Sr6Ni5O15 [R32] by r2SCAN+U → phonon free energy at 50 K 63 meV atom⁻¹, phonon free energy at 100 K 61 meV atom⁻¹, phonon free energy at 200 K 51 meV atom⁻¹, phonon free energy at 298 K 33 meV atom⁻¹, phonon free energy at 600 K -58 meV atom⁻¹, phonon free energy at 1000 K -235 meV atom⁻¹
RbCd(NO2)3 [R3] by r²SCAN → phonon free energy at 50 K 82 meV atom⁻¹, phonon free energy at 100 K 78 meV atom⁻¹, phonon free energy at 200 K 63 meV atom⁻¹, phonon free energy at 298 K 39 meV atom⁻¹, phonon free energy at 600 K -67 meV atom⁻¹, phonon free energy at 1000 K -260 meV atom⁻¹
AuRhS2 [R-3m] by r²SCAN → phonon free energy at 50 K 43 meV atom⁻¹, phonon free energy at 100 K 39 meV atom⁻¹, phonon free energy at 200 K 23 meV atom⁻¹, phonon free energy at 298 K -3 meV atom⁻¹, phonon free energy at 600 K -123 meV atom⁻¹, phonon free energy at 1000 K -341 meV atom⁻¹
SrLu2O4 [Fd-3m] by r²SCAN → phonon free energy at 50 K 53 meV atom⁻¹, phonon free energy at 100 K 51 meV atom⁻¹, phonon free energy at 200 K 39 meV atom⁻¹, phonon free energy at 298 K 18 meV atom⁻¹, phonon free energy at 600 K -83 meV atom⁻¹, phonon free energy at 1000 K -275 meV atom⁻¹
chalcopyrite ZnSnN2 by r²SCAN → phonon free energy at 50 K 66 meV atom⁻¹, phonon free energy at 100 K 65 meV atom⁻¹, phonon free energy at 200 K 54 meV atom⁻¹, phonon free energy at 298 K 37 meV atom⁻¹, phonon free energy at 600 K -52 meV atom⁻¹, phonon free energy at 1000 K -226 meV atom⁻¹
Ta2Te3 [C2/m] by r2SCAN+rVV10 → phonon free energy at 50 K 23 meV atom⁻¹, phonon free energy at 100 K 17 meV atom⁻¹, phonon free energy at 200 K -8 meV atom⁻¹, phonon free energy at 298 K -44 meV atom⁻¹, phonon free energy at 600 K -199 meV atom⁻¹, phonon free energy at 1000 K -464 meV atom⁻¹
bowieite (Rh2S3) by r²SCAN → phonon free energy at 50 K 51 meV atom⁻¹, phonon free energy at 100 K 50 meV atom⁻¹, phonon free energy at 200 K 40 meV atom⁻¹, phonon free energy at 298 K 22 meV atom⁻¹, phonon free energy at 600 K -75 meV atom⁻¹, phonon free energy at 1000 K -260 meV atom⁻¹
KScS2 [R-3m] by r²SCAN → phonon free energy at 50 K 36 meV atom⁻¹, phonon free energy at 100 K 34 meV atom⁻¹, phonon free energy at 200 K 19 meV atom⁻¹, phonon free energy at 298 K -6 meV atom⁻¹, phonon free energy at 600 K -126 meV atom⁻¹, phonon free energy at 1000 K -344 meV atom⁻¹
CuZn2AlSe4 [I-42m] by r²SCAN → phonon free energy at 50 K 31 meV atom⁻¹, phonon free energy at 100 K 27 meV atom⁻¹, phonon free energy at 200 K 6 meV atom⁻¹, phonon free energy at 298 K -24 meV atom⁻¹, phonon free energy at 600 K -162 meV atom⁻¹, phonon free energy at 1000 K -403 meV atom⁻¹
LaP5O14 [P21/c] by r²SCAN → phonon free energy at 50 K 99 meV atom⁻¹, phonon free energy at 100 K 98 meV atom⁻¹, phonon free energy at 200 K 89 meV atom⁻¹, phonon free energy at 298 K 75 meV atom⁻¹, phonon free energy at 600 K 2 meV atom⁻¹, phonon free energy at 1000 K -146 meV atom⁻¹
TeO2 [Fdd2] by r²SCAN → phonon free energy at 50 K 62 meV atom⁻¹, phonon free energy at 100 K 59 meV atom⁻¹, phonon free energy at 200 K 46 meV atom⁻¹, phonon free energy at 298 K 26 meV atom⁻¹, phonon free energy at 600 K -73 meV atom⁻¹, phonon free energy at 1000 K -260 meV atom⁻¹
SrMnSeO6 [P312] by r2SCAN+U → phonon free energy at 50 K 76 meV atom⁻¹, phonon free energy at 100 K 75 meV atom⁻¹, phonon free energy at 200 K 68 meV atom⁻¹, phonon free energy at 298 K 54 meV atom⁻¹, phonon free energy at 600 K -22 meV atom⁻¹, phonon free energy at 1000 K -178 meV atom⁻¹
BaNiF4 [Cmc21] by r2SCAN+U → phonon free energy at 50 K 43 meV atom⁻¹, phonon free energy at 100 K 40 meV atom⁻¹, phonon free energy at 200 K 25 meV atom⁻¹, phonon free energy at 298 K 1 meV atom⁻¹, phonon free energy at 600 K -115 meV atom⁻¹, phonon free energy at 1000 K -326 meV atom⁻¹
Zn2Si2As3P [C2] by r²SCAN → phonon free energy at 50 K 43 meV atom⁻¹, phonon free energy at 100 K 40 meV atom⁻¹, phonon free energy at 200 K 25 meV atom⁻¹, phonon free energy at 298 K 1 meV atom⁻¹, phonon free energy at 600 K -114 meV atom⁻¹, phonon free energy at 1000 K -324 meV atom⁻¹
LaPS [Pnma] by r²SCAN → phonon free energy at 50 K 35 meV atom⁻¹, phonon free energy at 100 K 32 meV atom⁻¹, phonon free energy at 200 K 16 meV atom⁻¹, phonon free energy at 298 K -11 meV atom⁻¹, phonon free energy at 600 K -135 meV atom⁻¹, phonon free energy at 1000 K -358 meV atom⁻¹
Ga5As3Se3 [Pmm2] by r2SCAN+rVV10 → phonon free energy at 50 K 31 meV atom⁻¹, phonon free energy at 100 K 27 meV atom⁻¹, phonon free energy at 298 K -23 meV atom⁻¹, phonon free energy at 600 K -159 meV atom⁻¹, phonon free energy at 1000 K -399 meV atom⁻¹
CaY2Te4 [Imma] by r2SCAN+rVV10 → phonon free energy at 50 K 21 meV atom⁻¹, phonon free energy at 100 K 14 meV atom⁻¹, phonon free energy at 200 K -12 meV atom⁻¹, phonon free energy at 298 K -51 meV atom⁻¹, phonon free energy at 600 K -212 meV atom⁻¹, phonon free energy at 1000 K -487 meV atom⁻¹
Na10SrSn12 [I-43m] by r²SCAN → phonon free energy at 50 K 18 meV atom⁻¹, phonon free energy at 100 K 11 meV atom⁻¹, phonon free energy at 200 K -19 meV atom⁻¹, phonon free energy at 298 K -60 meV atom⁻¹, phonon free energy at 600 K -230 meV atom⁻¹, phonon free energy at 1000 K -516 meV atom⁻¹
BaFe3(PO4)3 [Imma] by r2SCAN+U → phonon free energy at 50 K 85 meV atom⁻¹, phonon free energy at 100 K 84 meV atom⁻¹, phonon free energy at 200 K 76 meV atom⁻¹, phonon free energy at 298 K 61 meV atom⁻¹, phonon free energy at 600 K -15 meV atom⁻¹, phonon free energy at 1000 K -170 meV atom⁻¹
MnAl2AsO8 [Cmmm] by r2SCAN+U → phonon free energy at 50 K 84 meV atom⁻¹, phonon free energy at 100 K 84 meV atom⁻¹, phonon free energy at 200 K 80 meV atom⁻¹, phonon free energy at 298 K 70 meV atom⁻¹, phonon free energy at 600 K 8 meV atom⁻¹, phonon free energy at 1000 K -128 meV atom⁻¹
CsC4O2N2H3S [C2/m] by r²SCAN → phonon free energy at 50 K 164 meV atom⁻¹, phonon free energy at 100 K 161 meV atom⁻¹, phonon free energy at 200 K 151 meV atom⁻¹, phonon free energy at 298 K 137 meV atom⁻¹, phonon free energy at 600 K 69 meV atom⁻¹, phonon free energy at 1000 K -62 meV atom⁻¹
BaNi2Si2 [Cmcm] by r²SCAN → phonon free energy at 50 K 39 meV atom⁻¹, phonon free energy at 100 K 36 meV atom⁻¹, phonon free energy at 200 K 19 meV atom⁻¹, phonon free energy at 298 K -7 meV atom⁻¹, phonon free energy at 600 K -130 meV atom⁻¹, phonon free energy at 1000 K -351 meV atom⁻¹
Rb2AgNbSe4 [Fddd] by r2SCAN+rVV10 → phonon free energy at 50 K 21 meV atom⁻¹, phonon free energy at 100 K 13 meV atom⁻¹, phonon free energy at 200 K -17 meV atom⁻¹, phonon free energy at 298 K -59 meV atom⁻¹, phonon free energy at 600 K -229 meV atom⁻¹, phonon free energy at 1000 K -515 meV atom⁻¹
hexagonal Li3Sb [P63/mmc] by r²SCAN → phonon free energy at 50 K 43 meV atom⁻¹, phonon free energy at 100 K 41 meV atom⁻¹, phonon free energy at 200 K 26 meV atom⁻¹, phonon free energy at 298 K 2 meV atom⁻¹, phonon free energy at 600 K -112 meV atom⁻¹, phonon free energy at 1000 K -322 meV atom⁻¹